Computed values

monoclinic C₈H₁₀O₈P₂U [P2₁/c] by r²SCAN+rVV10 -> ΔE_hull 112 meV/atom, cohesion energy 5.23 eV atom⁻¹, density 2.87 g/cm3, DFT+SOC formation energy -1.070 eV atom⁻¹
monoclinic C₆H₁₀EuN₃O₁₁P₂ [C2/c] by r²SCAN+rVV10 -> electric field gradient (EFG) Vzz at phosphorus nuclei 3.90 ×10²¹ V/m², (Vxx − Vyy)/Vzz at the P site 0.24
Cu2HfSeS2 [C2/m] by r²SCAN -> ΔE_hull 24 meV/atom, cohesion energy 4.72 eV atom⁻¹, density 6.51 g/cm3, DFT+SOC formation energy -0.955 eV atom⁻¹
orthorhombic intermetallic La₂PdCu [Amm2], (010)-oriented surface, 5.9 Å thick film by vdW-DF2 -> workfunction 3.57 eV
ScClBr2 [C2/m] by HSE06+D3 -> mean Br–neighbor distance (2 nearest neighbors) 2.647 Å
trigonal intermetallic YPd₂ZnGa₂ [P-3m1] by r²SCAN -> B0 106 GPa
Y2CS [R-3m] by HSE -> computed band-gap energy 0.43 eV
Cu3GaAl2Se6 [C2] by r²SCAN -> frequency of the highest polar LO mode 381 cm⁻¹
monoclinic Cu₃AsO₂Se₂ [C2] by r²SCAN -> volume per atom 16.0 Å³ per atom
LaPtSi3 [I4mm] by r²SCAN+SOC -> formation energy per atom -0.88 eV atom⁻¹
monoclinic TlLaSiSe₄ [P2₁/m] by r²SCAN+rVV10 -> ΔE_hull 0.0 meV/atom, cohesion energy 4.40 eV atom⁻¹, density 5.79 g/cm3, DFT+SOC formation energy -1.201 eV atom⁻¹
orthorhombic Rb₂NiPt₂S₄ (rubidium nickel platinum sulfide) [Fmmm] by r²SCAN+rVV10 -> number of electrons in occupied 4p states per Rb atom 6.0, rubidium 4p band centre (filled states only, valence band top at zero) -11.56 eV, number of electrons in occupied 3d states per Ni atom 8.7, nickel 3d band centre (filled states only, valence band top at zero) -1.55 eV, number of electrons in occupied 5d states per Pt atom 8.7, platinum 5d band centre (filled states only, valence band top at zero) -3.10 eV